First-principles data

Crystal, Symmetry, Functional, Net moment per formula unit [μB]
F2HLi6N6Tc3, P6_3/mcm, HSE06, 0.00